{"compound": "rhombohedral silver scandium fluoride (Ag6ScF12)", "space_group": "R-3", "method": "r2SCAN meta-GGA", "volume of the conventional unit cell (hexagonal axes) [Å³]": 839.6, "number of formula units Z": 3}
{"compound": "LiAgFeBr5", "space_group": "C2/c", "method": "r2SCAN+U+rVV10", "volume of the conventional unit cell (32 atoms) [Å³]": 895.4}
{"compound": "monoclinic Pd-Ag compound Pd4Ag5", "space_group": "C2/m", "method": "DFT (PBEsol)", "volume of the conventional unit cell [Å³]": 281.7, "number of atoms in the cell": 18}
{"compound": "monoclinic In2Cs2As2O", "space_group": "C2/m", "method": "HSE06 hybrid DFT", "volume of the conventional unit cell (14 atoms) [Å³]": 424.6, "volume per atom [Å³]": 30.33}
{"compound": "Ga2PAs", "space_group": "R-3m", "method": "r2SCAN meta-GGA", "volume of the conventional unit cell (hexagonal axes) [Å³]": 520.6, "number of formula units Z": 6}
{"compound": "cubic cesium indium aluminum fluoride (Cs2InAlF6)", "space_group": "Fm-3m", "method": "r2SCAN meta-GGA", "volume of the conventional unit cell [Å³]": 731.2, "number of formula units Z": 4, "volume per atom [Å³]": 18.28}
{"compound": "trigonal calcium cadmium arsenide (CaCd2As2)", "space_group": "P-3m1", "method": "PET-OMAD-S (machine-learned potential)", "volume of the conventional unit cell (Z = 1) [Å³]": 117.3}
{"compound": "rock-salt zirconium(IV) carbide", "method": "DFT (PBEsol)", "volume of the conventional unit cell [Å³]": 101.8, "number of atoms in the cell": 8}
{"compound": "rhombohedral Ti-Co-Ir compound Ti2Co3Ir", "space_group": "R-3m", "method": "DFT (PBEsol)", "volume of the conventional unit cell (hexagonal axes) [Å³]": 227.5, "number of formula units Z": 3}
{"compound": "monoclinic FeVY2O2Se4", "space_group": "C2/m", "method": "HISS", "remark": "doubtful: the cell isn't fully relaxed", "volume of the conventional unit cell (20 atoms) [Å³]": 344.7}
{"compound": "orthorhombic sodium lanthanum zirconium oxide (NaLaZr2O6)", "space_group": "Imm2", "method": "SevenNet-0 (machine-learned potential)", "volume of the conventional unit cell (20 atoms) [Å³]": 278.7}
{"compound": "Zr5TiV2C4N4", "space_group": "P2/m", "method": "DFT (PBE)", "volume of the conventional unit cell [Å³]": 180.5, "number of formula units Z": 1}
{"compound": "matlockite-type barium fluoride iodide", "space_group": "P4/nmm", "method": "HSE06 hybrid DFT", "volume of the conventional unit cell (6 atoms) [Å³]": 178.6}
{"compound": "beta-brass (ZnCu)", "space_group": "Pm-3m", "method": "PET-OMAD-S (machine-learned potential)", "volume of the conventional unit cell (Z = 1) [Å³]": 24.62}
{"compound": "Pb2FeO3", "space_group": "Immm", "method": "DFT (PBE)", "volume of the conventional unit cell [Å³]": 190.5, "number of atoms in the cell": 12}
{"compound": "tetragonal NaBF4 (sodium borofluoride)", "space_group": "I4_1/a", "method": "r2SCAN meta-GGA", "volume of the conventional unit cell [Å³]": 254.6, "number of formula units Z": 4}